AlSc3O (Pmmm, #47), in the Sc3InO lattice
functional: rev-vdW-DF2
calculated Eg: 0.00 eV